formula; symmetry; theory; result; experiment
Mg2Co3O8; P-1; r²SCAN+U; "vibrational entropy at 50 K 5 J/(mol K); vibrational entropy at 100 K 26 J/(mol K); vibrational entropy at 200 K 99 J/(mol K); vibrational entropy at 298 K 176 J/(mol K); vibrational entropy at 600 K 360 J/(mol K); vibrational entropy at 1000 K 516 J/(mol K)"; -
hexagonal Sc; P6_3/mmc; DFT (r2SCAN); "E_hull 34 meV atom⁻¹; cohesive energy Ec 3.99 eV/atom; DOS at the Fermi level 1.06 per eV per atom; bare Sommerfeld coefficient 2.50 mJ/(mol K²); density 2.98 g/cm³"; "Sc (hcp, P63/mmc): cohesive energy = 3.9 eV per atom, density = 3 g/cm³; Sc (hex, P63/mmc): Sommerfeld coefficient = 11 mJ/(mol K²)"